First-principles data

We ran DFT-r2SCAN on Fr$_2$SbF$_8$ (C2/m) and found that its net spin moment with SOC is 0.99 μB per formula unit.

When Y4Au2O (P21/m) is calculated with DFT-r2SCAN, the net spin moment with SOC is 0.25 μB per formula unit.

When La$_4$AlSnO (Cmcm) is calculated with DFT-r2SCAN, the net spin moment with SOC is 0.64 μB per formula unit.

We ran DFT-r2SCAN on Ti$_3$Nb$_3$Sn$_2$ (Pmm2) and found that its net spin moment with SOC is 3.43 μB per formula unit.